DFT results

crystal  space group  method  remark  κ_L,max/κ_L,min (HSE06, 300 K)  κ_L along the lowest-κ_L direction (HSE06, 300 K) [W/(m·K)]  orientationally averaged κ_ph at T = 300 K from the BTE with HSE06 force constants [W/(m·K)]
YMoO3  Pnma  Boltzmann equation in the hybrid HSE06  without scattering by spins  1.5  2.08  2.46